Calculated properties

Zr2ON2 (space group P1), Al on Zr's site, site 1a at 0.79 0.32 0.04 / r²SCAN with HSE06 band edges / zero-phonon line for electron capture in charge state 0: 2.05 eV / relaxation energy for electron capture in charge state 0: 0.50 eV / ⟨ħω⟩ (e⁻ capture, initial q = 0): 64 meV / Huang–Rhys factor S (lower bound, electron capture, q = 0): 7.8 / classical electron capture barrier for charge state 0: 1.19 eV / PL peak position for radiative electron capture by the 0 charge state: 1.55 eV